First-principles data

Compound, Symmetry, Theory, Result
SrIrIn3Ga, Pmma, r2SCAN, Ga NQCC (absolute value) 84.4 MHz; max. NQR freq. (Ga) 42.3 MHz
SrMg, Cmcm, r2SCAN, Mg NQCC (absolute value) 5.28 MHz; max. NQR freq. (Mg) 1.52 MHz
Rb₃MgMn₂F₉ (rubidium magnesium manganese fluoride), "P-3m1, no. 164", r²SCAN+U, Mn NQCC (absolute value) 1.01 MHz; max. NQR freq. (Mn) 0.302 MHz
Ca₂Rh₅Ga₂Ge (calcium rhodium gallium germanide), "P4/mbm, no. 127", r2SCAN, Ga NQCC (absolute value) 4.16 MHz; max. NQR freq. (Ga) 2.09 MHz; principal component of the electric field gradient at the germanium site 7.20 ×10²¹ V/m²; germanium electric field gradient (EFG) asymmetry parameter 0.00; Ge NQCC (absolute value) 34.1 MHz; max. NQR freq. (Ge) 5.69 MHz
CuCoO₃ (copper cobalt oxide), "R-3, no. 148", r²SCAN+U, Co NQCC (absolute value) 15.2 MHz; max. NQR freq. (Co) 3.27 MHz; principal component of the electric field gradient at the oxygen site -5.85 ×10²¹ V/m²; oxygen electric field gradient (EFG) asymmetry parameter 0.40; O NQCC (absolute value) 3.62 MHz; max. NQR freq. (O) 1.06 MHz
Rb2NiCrSe4, Fddd, r²SCAN+rVV10, Ni NQCC (absolute value) 38.6 MHz; max. NQR freq. (Ni) 19.3 MHz; principal component of the electric field gradient at the chromium site -4.49 ×10²¹ V/m²; chromium electric field gradient (EFG) asymmetry parameter 0.42; Cr NQCC (absolute value) 16.3 MHz; max. NQR freq. (Cr) 8.38 MHz
Hf₂CuAs₃ (hafnium copper arsenide), "P-4m2, no. 115", r2SCAN, Cu NQCC (absolute value) 27.5 MHz; max. NQR freq. (Cu) 13.7 MHz
Ba₂ScSb₂ (barium scandium antimonide), "Ibam, no. 72", r²SCAN+rVV10, Sc NQCC (absolute value) 15.4 MHz; max. NQR freq. (Sc) 3.28 MHz; principal component of the electric field gradient at the antimony site 7.97 ×10²¹ V/m²; antimony electric field gradient (EFG) asymmetry parameter 0.24; Sb NQCC (absolute value) 105 MHz; max. NQR freq. (Sb) 31.0 MHz
intermetallic LaTi₂Fe₉, "R-3m, no. 166", r2SCAN, Ti NQCC (absolute value) 1.70 MHz; max. NQR freq. (Ti) 0.365 MHz
Ca₃Cu₂Zn₂P₄ (calcium copper zinc phosphide), "P-3m1, no. 164", r2SCAN, Zn NQCC (absolute value) 4.95 MHz; max. NQR freq. (Zn) 1.49 MHz
Ca₂NiIrN₂ (calcium nickel iridium nitride), "Pmmm, no. 47", r2SCAN, Ni NQCC (absolute value) 4.76 MHz; max. NQR freq. (Ni) 2.47 MHz
CoPtGe, P21/m, r2SCAN, Ge NQCC (absolute value) 14.4 MHz; max. NQR freq. (Ge) 2.37 MHz